1. TiBr2 (titanium(II) bromide) (space group P-3m1): r2SCAN+U+rVV10 magnetic moment per formula unit 0.00 μB
2. Sb2O3 (antimony sesquioxide) (space group Ama2): r²SCAN magnetic moment per formula unit 0.00 μB
3. La13Gd3O24 (space group C2): r²SCAN magnetic moment per formula unit 7.00 μB
4. HgTaS2 (space group P-6m2): r2SCAN+rVV10 magnetic moment per formula unit 0.00 μB